Calculations on K (Im-3m) with LDA yield a unit cell volume (2 atoms) of 123.1 Å³.

With r2SCAN, we obtain for TlF<sub>3</sub> (Pm-3m) a unit cell volume of 80.00 Å³ and a number of atoms in the cell of 4.

With r2SCAN, we obtain for NaFeS<sub>2</sub> (C2/c) a unit cell volume (16 atoms) of 347.4 Å³.

With LAK, we obtain for CdHgSSe (R3m) a unit cell volume (hexagonal axes) of 348.4 Å³, a number of formula units Z of 3 and a volume per atom of 29.04 Å³.